r2SCAN gives orthorhombic K2Np2S5 (space group Cmce) a Np-projected spin moment magnitude from a calculation with spin-orbit coupling of 2.80 Bohr magnetons and a net μ_spin (SOC) of 5.74 μB per formula unit.

r2SCAN predicts that monoclinic Er3Zn4Si4 (space group C2/m) has a shear modulus of 57 GPa and a Young's modulus (Y) of 139 GPa.

r2SCAN predicts that Na3BiMg2O6 (space group C2/m) (at 300 K) has a κ_L along a of 7.1 W/(m·K), a lattice contribution to the b-axis thermal conductivity of 6.5 W/(m·K) and a κ_L along c of 4.8 W/(m·K).

r2SCAN+U gives weberite-type Ba2U2O7 a hull distance of 0.0 meV atom⁻¹ and a ρ_calc of 7.50 g/cm^3.

r2SCAN gives Ca2Sn3PbTe6 (space group C2) a volume of 33.1 A^3/atom.

r2SCAN+rVV10 predicts that the (31-2) surface of TlAgCdTe3 (space group Cm) has a surface energy per unit area of 0.38 J m-2.

r2SCAN+rVV10 predicts that the orthorhombic PbVO3Cl (101) surface (space group Pnma) (outermost layer Cl, subsurface Pb, Cl, O and Pb) has an E − E_VBM of occupied surface states of 0.45 eV and a directionally averaged tensile surface stress of 0.2 N/m.

r2SCAN+D3(BJ) predicts that orthorhombic Ta2O5 (space group Cmmm) (+1.5% shear strain between [001] and [100]) (remark: without LO-TO splitting) has a highest-frequency Γ mode without LO–TO splitting of 867 cm^-1.

r2SCAN gives tetragonal GaPO4 (space group I-4) a n(O 2p) per atom summed over filled states of 5.0 and a VBM-referenced center of mass of the occupied O 2p partial DOS of -2.27 eV.

r2SCAN and r2SCAN+rVV10 gives CsTmSiS4 (space group P212121) (remark: signs depend on the cell's orientation) a r52 (electronic contribution) of 0.15 pm/V, a r63 (electronic contribution) of 0.13 pm/V and a r41 (electronic contribution) of 0.16 pm/V.

r2SCAN with the gap of HSE06, with independent particles gives tetragonal AgCuCdSiSe4 (space group I-4) a largest principal refractive index at 1550 nm of 2.71.

PBEsol gives the (11-20) surface of TaNi2P2 (space group P-3m1) (14.6 Å film) an E_vac − E_F of 4.83 eV.

HSE06 predicts that a lanthanum dopant on a zirconium site adjacent to an interstitial hydrogen atom in zircon (ZrSiO4) has a metastable (−/2−) charge transition level above the VBM of 3.95 eV and a metastable (−/2−) charge transition level below the CBM of 2.50 eV.

r2SCAN + SOC gives tetragonal Mn14FeCo (space group P4/mmm) a Co orbital moment for magnetization along the c axis of 0.053 Bohr magnetons and a m_orb(Co) for M ∥ [110] of 0.048 Bohr magnetons.

r2SCAN with HSE06 band edges predicts that Sc on Mg's site in Mg3P2 (space group Ia-3) (in the growth that favours it most) (remark: further charges may be stable) has a formation energy with the Fermi level at midgap of 0.17 eV.

r2SCAN gives tetragonal RuRh4Ga5 (space group P4/mmm) (remark: metallic, and in good metals electrons carry most of the heat) a bulk modulus divided by modulus of rigidity of 2.37, a speed of sound (longitudinal) of 5.61 km/s, a transverse sound velocity of 2.92 km/s, a mean sound velocity v_m of 3.26 km/s, a Debye temperature θ_D of 408 K and a κ_L,min of 1.1 W/(m·K).